Calculated properties

Sr2CaPd4As3 [P-4m2, no. 115]; r²SCAN; cell volume V (10 atoms) 210.8 Å³; volume per atom 21.08 Å³
IrInAs [F-43m]; PET-MAD-S 1.6 (machine-learned potential); cell volume V 235.6 Å³; number of formula units Z 4; volume per atom 19.63 Å³
MgAuSb [F-43m]; r2SCAN+rVV10; cell volume V 268.6 Å³; number of formula units Z 4
Ge5STe4 [R-3m, no. 166]; r²SCAN; cell volume V (hexagonal axes) 752.1 Å³; number of formula units Z 3; volume per atom 25.07 Å³
In2Al5As4Bi3 [R3m]; MACE-MPA-0 (machine-learned potential); cell volume V (hexagonal axes) 1205 Å³; number of formula units Z 3
Lu2Ru3Zn [P63/mmc]; r²SCAN; cell volume V 205.9 Å³; number of atoms in the cell 12
Nb2Mn [I4/mmm, no. 139]; LDA; cell volume V (6 atoms) 89.04 Å³
Rb4AgAu3 [Im-3m, no. 229]; r²SCAN; cell volume V 562.4 Å³; number of formula units Z 2